hexagonal Ga₃Ni₂Zr (P6/mmm, No. 191) | r2SCAN | absolute value of eQV_zz/h at the nickel nucleus: 2.39 MHz | highest Ni NQR frequency: 1.20 MHz | electric field gradient V_zz at Ga: -6.73 ×10²¹ V/m² | quadrupole asymmetry parameter for gallium: 0.35 | absolute value of eQV_zz/h at the gallium nucleus: 27.8 MHz | highest Ga NQR frequency: 14.2 MHz
monoclinic Co₂NiPd₆ (C2/m, No. 12) | r2SCAN | absolute value of eQV_zz/h at the nickel nucleus: 11.3 MHz | highest Ni NQR frequency: 6.35 MHz